First-principles data

Task: estimate the SevenNet-0+D3(BJ) (machine-learned potential) result for Ti3TeO5 [No. 157].
Answer: conventional cell volume (Z = 1) 150.5 Å³ and volume per atom 16.72 Å³

Q: What does PBEsol give for RuW7 [Im-3m]?
A: The conventional cell volume (16 atoms) is 247.1 Å³ and the volume per atom is 15.44 Å³.

Q: What does r2SCAN give for Cs2LiCuCl4 [No. 5]?
A: The conventional cell volume is 473.3 Å³, the number of atoms in the cell is 16 and the volume per atom is 29.58 Å³.

Task: estimate the r2SCAN+D4 result for Sr2OPo [P4/nmm].
Answer: conventional cell volume (Z = 2) 223.9 Å³ and volume per atom 27.99 Å³

Q: What does HSE06 give for Cs2LiRhF6 [No. 225]?
A: The conventional cell volume (Z = 4) is 638.5 Å³ and the volume per atom is 15.96 Å³.

Q: What does PET-OMat-S (machine-learned potential) give for Pd3MgO6 [No. 65]?
A: The conventional cell volume (20 atoms) is 226.0 Å³.

Task: estimate the PET-OMat-S (machine-learned potential) result for ScTi2BiO6 [No. 107].
Answer: conventional cell volume 295.3 Å³, number of formula units Z 2 and volume per atom 14.77 Å³

Q: What does PBEsol give for bismuth antimonide [No. 160]?
A: The conventional cell volume (hexagonal axes) is 192.3 Å³ and the number of formula units Z is 3.

Q: What does r2SCAN+rVV10 give for CrSiS3 [No. 162]?
A: The conventional cell volume (10 atoms) is 192.0 Å³.

Q: What does r2SCAN+rVV10 give for La8As4Se3S [No. 166]?
A: The conventional cell volume (hexagonal axes) is 1365 Å³ and the number of formula units Z is 3.

Task: estimate the r2SCAN+D3(BJ) result for Hf4TiSSe9 [P3m1].
Answer: conventional cell volume 364.1 Å³ and number of atoms in the cell 15

Q: What does r2SCAN give for Cs5AuCl4 [No. 12]?
A: The conventional cell volume (20 atoms) is 877.9 Å³.

Q: What does BLYP give for PtBiTe [No. 31]?
A: The conventional cell volume is 174.3 Å³ and the number of formula units Z is 2.

Q: What does PBEsol give for Rh3NiAl2 [No. 123]?
A: The conventional cell volume (6 atoms) is 77.06 Å³ and the volume per atom is 12.84 Å³.

Q: What does LAK give for BeLi2SiTe4 [No. 82]?
A: The conventional cell volume (16 atoms) is 456.8 Å³.

Q: What does PBE give for hcp thulium?
A: The conventional cell volume (2 atoms) is 60.70 Å³.

Task: estimate the PET-OMat-S (machine-learned potential) result for Ti4NiAl5 [P4/mmm].
Answer: conventional cell volume 153.6 Å³ and number of formula units Z 1

Task: estimate the r2SCAN result for AlBP2 [No. 115].
Answer: conventional cell volume (4 atoms) 63.36 Å³

Task: estimate the r2SCAN result for Li3Mg2OsO6 [No. 12].
Answer: conventional cell volume 221.3 Å³ and number of formula units Z 2

Q: What does MEAM (force field) give for NiCu2 [P-3m1]?
A: The conventional cell volume is 34.46 Å³, the number of atoms in the cell is 3 and the volume per atom is 11.49 Å³.

Q: What does r2SCAN give for LiCa2SiN3 [No. 15]?
A: The conventional cell volume is 699.4 Å³ and the number of atoms in the cell is 56.

Task: estimate the MACE-MPA-0 (machine-learned potential) result for wurtzite aluminum phosphide.
Answer: conventional cell volume (4 atoms) 83.18 Å³

Q: What does PET-OMAD-S (machine-learned potential) give for defect chalcopyrite ZnGa2S4 [I-4]?
A: The conventional cell volume is 285.7 Å³ and the number of formula units Z is 2.

Q: What does r2SCAN give for Hg16Cd15ReO16Se16 [No. 1]?
A: The conventional cell volume is 1396 Å³ and the number of formula units Z is 1.

Q: What does HSEsol give for In3Al4SbAs6 [No. 8]?
A: The conventional cell volume (28 atoms) is 708.7 Å³.

Task: estimate the LDA result for PtCd3 [No. 47].
Answer: conventional cell volume 69.84 Å³ and number of formula units Z 1

Q: What does r2SCAN give for BaSrZr2O6 [No. 25]?
A: The conventional cell volume is 145.9 Å³ and the number of formula units Z is 1.

Task: estimate the rev-vdW-DF2 result for Cu2Se3 [No. 63].
Answer: conventional cell volume 425.5 Å³ and number of formula units Z 4

Task: estimate the WC result for cobalt monosilicide [No. 194].
Answer: conventional cell volume (4 atoms) 48.35 Å³

Q: What does r2SCAN give for Ba5Sr3Au2 [No. 72]?
A: The conventional cell volume is 2131 Å³, the number of atoms in the cell is 40 and the volume per atom is 53.27 Å³.

Q: What does PET-OMat-S (machine-learned potential) give for MoCo5 [No. 65]?
A: The conventional cell volume is 135.8 Å³ and the number of atoms in the cell is 12.

Task: estimate the r2SCAN result for ZrTaSi2 [No. 47].
Answer: conventional cell volume (Z = 1) 67.24 Å³